- In5AlN4As2 [P3m1, #156]: HSE06 unit-cell volume 218.4 Å³, number of atoms in the cell 12, volume per atom 18.20 Å³
- Al3BP4 [P-43m, #215]: PET-OMat-S (machine-learned potential) unit cell volume 146.8 Å³, number of formula units Z 1, volume per atom 18.34 Å³
- TiVGe4 [F222, #22]: r2SCAN unit-cell volume 362.8 Å³, number of atoms in the cell 24
- SiO2 [P6222]: non-SCC DFTB (tight binding) cell volume V 117.2 Å³, number of atoms in the cell 9, volume per atom 13.02 Å³
- HgZn3S3Se [R3m, #160]: B3LYP volume of the conventional unit cell (hexagonal axes) 556.2 Å³, number of formula units Z 3, volume per atom 23.18 Å³
- Nb2Te5 [P2_1/m, #11]: r2SCAN+rVV10 cell volume 388.6 Å³, number of formula units Z 2
- MgGa2Se2Te2 [C2, #5]: PBEsol volume of the unit cell 394.8 Å³, number of formula units Z 2, volume per atom 28.20 Å³
- HfZrNbN3 [Imm2, #44]: PBE conventional cell volume (Z = 2) 138.9 Å³, volume per atom 11.58 Å³
- CsSr2Nb3O10 [P4/mmm, #123]: r2SCAN unit cell volume 239.7 Å³, number of formula units Z 1, volume per atom 14.98 Å³
- vacancy-ordered double perovskite Cs2SnCl6 [Fm-3m]: r2SCAN+SOC unit cell volume 1152 Å³, number of atoms in the cell 36, volume per atom 31.99 Å³
- Mo3Cu [P2/m, #10]: HSE12s unit cell volume 58.57 Å³, number of atoms in the cell 4
- MgBe2P2 [P-3m1]: rSCAN unit cell volume 70.84 Å³, number of atoms in the cell 5